tetragonal zinc tin arsenide (110) covered by monoclinic SrBi2O4 (100) | r²SCAN+rVV10 | interface separation energy: 0.72 J m⁻² | shortest interatomic distance across the interface: 2.02 angstrom | interface dipole Δ: -2.14 eV
orthorhombic ordered Mg0.5Hg0.5Se in Pmn21 | HSE06 + spin-orbit coupling | σ/τ (undoped, 900 K): 0.0016 ×10¹⁸ per Ω m s
SrGaMoO5 in C2/c, (110) surface, ending in O over Sr, from the bulk band edges | hybrid DFT (HSE06) | surface electron affinity: 2.87 eV
ScHf4TaGe4 in P4/m | DFT (r2SCAN) | shear modulus μ: 89 GPa | E: 221 GPa
rhombohedral VCrAlC in R3m | DFT (r2SCAN) | mean Bader atomic volume of vanadium: 10.3 Å³ | mean Bader atomic volume of chromium: 11.3 Å³ | mean Bader atomic volume of aluminum: 15.1 Å³ | mean Bader atomic volume of carbon: 9.9 Å³
orthorhombic PdPtIn3Ga in Cmme, superlattice with 1/1 periodicity | PET-MAD-S 1.6 (machine-learned potential) | formation energy: -0.50 eV/atom
NaLiPb2Cl6 in R3 | DFT-PBEsol | volume: 26.1 Å³ per atom
monoclinic Cd2Ge2Sb3P in C2 | DFT (r2SCAN) | mass per unit volume: 5.481 g cm⁻³ | ⟨dNN⟩: 2.527 angstrom | length of lattice vector a: 13.31 angstrom | unit cell dimension b: 6.286 angstrom | unit-cell parameter c: 6.191 angstrom | lattice parameter β (conventional cell): 116.4 °
rhombohedral Te (tellurium) in R-3, temp. 300 K | r²SCAN+rVV10 | phonon frequency below which 50% of the heat is carried for a grain size of 100 nm: 35 cm⁻¹ | phonon frequency below which 90% of the heat is carried for a grain size of 100 nm: 85 cm⁻¹
tetragonal Sr2Ni4GeP3 in P-4m2 | DFT (r2SCAN) | partial DOS of Sr 4d states at EF per eV and Sr atom: 0.35 | partial DOS of Ni 3d states at EF per eV and Ni atom: 0.73 | partial DOS of Ge 4s states at EF per eV and Ge atom: 0.10 | partial DOS of Ge 4p states at EF per eV and Ge atom: 0.29 | partial DOS of P 3p states at EF per eV and P atom: 0.43
Ba2Pt6AlAs in R-3m | DFT (r2SCAN) | volume: 21.9 Å³ per atom
Sr3Cu2O5 in Immm, at 600 K | DFT (r2SCAN) | lattice thermal conductivity κL in the a direction: 2.9 W/(m·K) | lattice contribution to the b-axis thermal conductivity: 4.4 W/(m·K) | c-axis lattice thermal conductivity: 3.5 W/(m·K)
rhombohedral Si4GePd3 in R3 | rMS-RPBEl | volume: 15.0 Å³ per atom
HfSi2 on AlGaAs2(001) | r²SCAN with HSE06 band edges (remark: this method failed a lab check: a barrier's change between two contacts on one III–V crystal; this method failed a lab check: a barrier's change between two nitrides or other such compounds on Si or Ge) | Ec − EF at the interface: 1.01 eV | EF − Ev at the interface: 0.73 eV
cubic antiperovskite Mg3SbN, (100) surface, top layer a half-occupied layer of MgSb, then Mg2N, from the bulk band edges | hybrid DFT (HSE06) | surface ionization energy: 4.83 eV
scheelite zirconium germanate | DFT (LDA) | formation energy: -2.96 eV/atom
Ca3SeS2 in P-3m1, (10-10) surface, ending in Ca (out of CaS) over S (out of CaS) and CaSe | DFT (r2SCAN) | displacement of surface calcium atoms away from the middle of the slab: -0.47 angstrom
monoclinic ZnSnF4 in C2/c | r²SCAN shifted to the HSE06 gap | E_onset (direct absorption, α = 1/μm): 4.51 eV | calculated energy difference ΔE (absorption onset minus band gap): 0.33 eV | E_onset (direct absorption, α = 10/μm): 5.19 eV | optical absorption coefficient for vertical transitions at a wavelength of 589 nm: 0.00 per μm | ideal solar conversion efficiency of a 0.5 micron thick PV cell without phonon-assisted absorption: 0.0 %
monoclinic Na2GeS3 in P21/c | DFT (r2SCAN) | c-axis hole effective mass: 0.48 m₀ | b-axis hole effective mass: 1.5 m₀ | mh* (⊥ bc plane): 4.4 m₀
monoclinic Cd3Se2S in Cc | r²SCAN+rVV10 and r²SCAN (remark: signs depend on the cell's orientation) | piezo constant e31: 0.15 C/m² | piezo constant e32: 0.15 C/m² | piezo constant e33: -0.30 C/m² | piezo constant e35: 0.00 C/m²
Cs3H2F in I4/mmm, (100) surface, 10.8 Å film | DFT (r2SCAN) | surface electron affinity: 0.60 eV
orthorhombic YSc5Ni2 in Cmcm | DFT (r2SCAN) | maximum local spin magnetic moment μ_spin within a sphere: 0.21 μ_B | energy of the most stable non-altermagnetic spin configuration with respect to the most stable altermagnetic one: -12 meV per magnetic atom
cubic FeCoRhZn in F-43m | DFT (r2SCAN) | net magnetization: 1.21 μB per atom
orthorhombic Ba3Cu3Sc3InO12 in I222 | r²SCAN+U | principal component of the electric field gradient at the indium site: 1.90 ×10²¹ V/m² | η of the EFG at In: 0.70 | In quadrupolar coupling magnitude: 35.4 MHz | highest-frequency In NQR line: 5.66 MHz
Ca5Au4 in P21/c | DFT (r2SCAN) | n(Au 5d) per atom summed over filled states: 9.9 | band center ε_5d − EF of occupied Au states: -4.82 eV
monoclinic Ti2Nb4C3S3 in C2/c | DFT (r2SCAN) | n(Ti 3d) per atom summed over filled states: 2.8 | band center ε_3d − EF of occupied Ti states: -3.37 eV | n(Nb 4d) per atom summed over filled states: 4.1 | band center ε_4d − EF of occupied Nb states: -4.03 eV | n(C 2p) per atom summed over filled states: 3.3 | band center ε_2p − EF of occupied C states: -4.52 eV
CsRb2BP2 in C2/c | r²SCAN+rVV10 shifted to the HSE06 gap | calculated energy difference ΔE (absorption onset minus band gap): 0.37 eV | E_onset (direct absorption, α = 10/μm): 2.87 eV | optical absorption coefficient for vertical transitions at a wavelength of 589 nm: 0.00 per μm | ideal solar conversion efficiency of a 0.5 micron thick PV cell without phonon-assisted absorption: 6.3 %
Cd2SnGeAs4 in I-4, at 600 K | r²SCAN+rVV10 | phonon frequency below which 50% of the heat is carried for a grain size of 100 nm: 39 cm⁻¹ | phonon frequency below which 90% of the heat is carried for a grain size of 100 nm: 103 cm⁻¹
Pt6Ga2B in Fm-3m | DFT (r2SCAN) | plasma energy: 3.47 eV | √⟨v_F²⟩: 3.59 ×10⁵ m/s | ρ0 × λ: 18.0 ×10⁻¹⁶ Ω m²
monoclinic La4CoCl5 in C2/m | r²SCAN+rVV10 | n(La 5d) per atom summed over filled states: 1.9 | occupied La 5d band center relative to the valence band maximum: -2.29 eV | n(La 4f) per atom summed over filled states: 0.2 | occupied La 4f band center relative to the valence band maximum: -2.24 eV | n(Co 3d) per atom summed over filled states: 7.8 | occupied Co 3d band center relative to the valence band maximum: -1.77 eV
Li2GeF6 in P42/mnm, Ga on Ge's site | r²SCAN with HSE06 band edges (remark: further charges may be stable) | 0–0 transition energy for electron capture starting from charge state 0: 5.57 eV | relaxation energy for electron capture in charge state 0: 2.21 eV | average vibrational quantum for electron capture by a centre of charge 0: 47 meV | lower bound on the Huang–Rhys factor S for electron capture in charge state 0: 46.9 | classical electron capture barrier for charge state 0: 1.28 eV | emission peak energy for radiative electron capture in charge state 0: 3.36 eV
kotoite (magnesium orthoborate), point defect F_O, Wyckoff position 8h (0.2, 0.7, 0.36) | r²SCAN with HSE06 band edges | (+/-) charge transition level above the VBM: 4.95 eV | (+/-) charge transition level below the CBM: 2.31 eV